First-principles data

[r2SCAN+rVV10] Im-3m Na(100) on F-43m Li2AgSb(100) (remark: this method failed a lab check: work of separation): ideal work of separation (W_sep) = 0.674 J/m²
[r2SCAN+rVV10] Nb₂Se₃(10-1) deposited on Bi₁₂SiO₂₀(100) (remark: this method failed a lab check: work of separation): ideal work of separation (W_sep) = 0.61 J/m²